DFT results

r²SCAN predicts that Sr4LiSi4N8F (space group P4nc) has a mean phonon frequency (Li) of 447 cm-1, a mean phonon frequency (Sr) of 141 cm-1, a mean phonon frequency (Si) of 537 cm-1, a mean phonon frequency (N) of 559 cm-1 and a mean phonon frequency (F) of 238 cm-1.
r²SCAN+rVV10 gives InTe (space group R-3m) a mean phonon frequency (In) of 113 cm-1 and a mean phonon frequency (Te) of 100 cm-1.
r²SCAN predicts that BeP2 (beryllium diphosphide) (space group P41212) has a mean phonon frequency (Be) of 523 cm-1 and a mean phonon frequency (P) of 327 cm-1.
r²SCAN+rVV10 gives Rb6I5 (space group C2/m) a mean phonon frequency of 58 cm-1, a Debye temperature of the mean phonon frequency of 112 K, a widest phonon gap of 0 cm-1, a zero point energy of 10.8 meV/atom and an isochoric specific heat at 298 K of 0.237 J/(g K).